Computed values

At the r²SCAN level, Ca2Pt3Cu in R-3m shows a C11 of 230 GPa, a C12 of 96.7 GPa, a C13 of 76.5 GPa, a C33 of 209 GPa, a C44 of 42.3 GPa and a C14 of 7.7 GPa.
According to r²SCAN, B1 ZnO ([110], [001] shear strain component = +3.6%) has an average nearest-neighbor distance of 2.139 Å, a minimum distance from Zn to its nearest neighbors of 2.139 Å and a longest Zn bond length in the first coordination shell of 2.140 Å.
At the HSE06+D3(BJ) level, Ti2TeSe5 in Pm shows a V/N of 21.0 Å^3/atom.
At the r²SCAN level, KEu₂MoO₆ in C2/m shows an enthalpy of formation of -2.77 eV/atom.